tetragonal InGaAs2(100) [zincblende (110)] deposited on cubic VFeSb(110) by r2SCAN+rVV10 -> ideal work of separation 2.40 J/m^2, minimum interfacial distance 2.30 Å, interfacial dipole -0.0141 eV
La4PtSeS2 (P2/m, monoclinic), I(Se) center, 1 out of 4 by PBEsol -> substitutional energy 1.56 eV